Calculated properties

When Ti2Si in P6_3/mmc is calculated with r²SCAN (remark: the magnetic order is undecided), the total magnetic moment is 0.00 μB per formula unit.